GGA-PBE predicts that Ti3W3Al2 (R32, no. 155) has a density of states within about 0.2 eV of the Fermi energy of 1.127 states/eV per atom.
r2SCAN+U predicts that Ba2NiIrO6 (C2/m) has an E_hull (compound itself excluded from the hull) of 18 meV per atom.
PBEsol+DMFT at 600 K with a fixed double counting, paramagnetic gives GeV5O12 (Cmmm, no. 65) (double counting: fixed, kelvin: 600) a PM-state E_gap (DMFT) of 0.0 eV, a correlation-induced mass enhancement calculated with DMFT of 2.0, a linear specific-heat coefficient γ (DMFT, per f.u.) of 99.7 mJ/(mol K²), a DMFT long-time local moment along one axis in the paramagnetic state, maximum over sites of 0.8 μ_B and a largest DMFT instantaneous on-site magnetic moment (z component) of 1.63 μ_B.
GGA-PBEsol predicts that Al3As2Sb (P3m1, no. 156) has a θD from the mean sound velocity of 338.4 K and a hole effective mass mh* harmonically averaged over directions of 0.228 m₀.
PBE+D3(BJ) predicts that an atomically thin sheet of HfSn2S5Se (Cm, no. 8) (2 layers) has a cleavage energy Ecl of 0.3 J/m².
r2SCAN+rVV10 predicts that AuAlGeTe3 (R3m, no. 160) has an atomic volume of 29 Å3/atom.
GGA-PBE gives Zr2S3 (P6322) an atomic volume of 21 Å3/atom.
GGA-PBEsol predicts that zinc blende CdSe (-2.4% uniaxial strain along [001]) has a hole effective mass mh* harmonically averaged over directions of 0.112 m₀, a shear modulus (VRH average) of 15.15 GPa, an aggregate Young's modulus Y (VRH) of 41.51 GPa, an elastic strain energy of 1.246 meV per atom and an applied uniaxial stress (σ > 0 for tension) of -0.542 GPa. Experimentally, CdSe (F-43m) has a Young's modulus of 53 GPa (film, on GaSb (211)B substrate, nanoindentation). Experimentally, unstrained CdSe (P63mc) has a hole mass of 0.6 m_e and a shear modulus of 15.3 GPa.
r2SCAN+rVV10 gives MgCd2MnTe4 (Pnma, no. 62) a volumetric mass density of 5.03 g/cm³, an E_hull (compound itself excluded from the hull) of 32 meV per atom and a cohesive energy of 2.87 eV per atom.
r2SCAN+rVV10 with independent particles and G0W0's gap, at 157 nm gives CsLiBe2Cl6 (P1, no. 1) (gap: G0W0, wavelength: 157, thickness: 500) a refractive index at 157 nm (for photon energies below the direct gap) of 1.84 and a double refraction at 157 nm (if that is longer than the direct-gap wavelength) of 0.014.
GGA-PBEsol predicts that TiP2 (Pnma) has a volumetric mass density of 4.43 g/cm³ and a density of states at the Fermi level of 0.23 per eV per atom. In the lab, TiP2 (phase not stated) shows a density of 4.272 g/cm³ (X-ray).
GW (G₀W₀@r2SCAN) predicts that KAgPo (P4/nmm, no. 129) (start: r²SCAN) has a calculated E_gap of 1.0 eV.